P63/mmc Co(0001) on R-3m KNdTe2(0001) by r2SCAN+rVV10 => shortest nearest-neighbor distance across the interface 3.26 Å, potential step due to the interface dipole 2.50 eV